{"formula": "AlInLi2Te4", "sg": "I-4", "xc": "DFT-PBEsol", "volume of the conventional unit cell [Å³]": 495.4, "number of atoms in the cell": 16, "volume per atom [Å³]": 30.96}
{"formula": "Ag3Cu2IrNi", "sg": "Cm", "xc": "MACE-MPA-0 (machine-learned potential)", "unit cell volume [Å³]": 206.4, "number of formula units Z": 2}
{"formula": "InO8Si2V", "sg": "I-4m2", "xc": "DFT (LDA)", "cell volume V (24 atoms) [Å³]": 237.4}
{"formula": "Re3B", "sg": "Cmcm", "xc": "vdW-DF3-opt2", "volume of the conventional unit cell [Å³]": 198.1, "number of formula units Z": 4}
{"formula": "Hf3Mo4N4Ti", "sg": "I4mm", "xc": "r2SCAN+D3(BJ)-ATM", "conventional cell volume [Å³]": 306.3, "number of formula units Z": 2}
{"formula": "Br2K2ORb2", "sg": "I4/mmm", "xc": "BLYP+D3", "cell volume [Å³]": 504.7, "number of atoms in the cell": 14}
{"formula": "HfN2Ta", "sg": "P-6m2", "xc": "DFT-r2SCAN", "unit cell volume [Å³]": 44.22, "number of formula units Z": 1}
{"formula": "Ag3Cu3Ni2", "sg": "P-6m2", "xc": "EAM (force field)", "cell volume V [Å³]": 119.4, "number of atoms in the cell": 8, "volume per atom [Å³]": 14.92}
{"formula": "Tb4CS2", "sg": "Cmmm", "xc": "DFT-r2SCAN", "conventional cell volume (Z = 2) [Å³]": 320.7}
{"formula": "LiAlTe2", "sg": "I-42d", "xc": "DFT-r2SCAN", "unit-cell volume [Å³]": 482.7, "number of formula units Z": 4, "volume per atom [Å³]": 30.17}
{"formula": "ScSi", "sg": "Fm-3m", "xc": "DFT-r2SCAN", "cell volume (8 atoms) [Å³]": 163.6}
{"formula": "Pt7Rb2", "sg": "P-3m1", "xc": "DFT-r2SCAN", "unit cell volume [Å³]": 176.8, "number of atoms in the cell": 9}